Crystal & Symmetry & Theory & Result \\
\hline
AlFeO₃ & R32, No. 155 & r2SCAN+U & volume of the conventional unit cell (hexagonal axes) 280.5 Å³; number of atoms in the cell 30 \\
Ba₈OP₄S & C2/m, No. 12 & GGA-PBEsol & volume of the conventional unit cell (28 atoms) 933.7 Å³ \\